DFT results

Ga2TeSe [R3m] by PBE+D3(BJ) -> unit cell volume (hexagonal axes) 326.3 Å³, number of atoms in the cell 12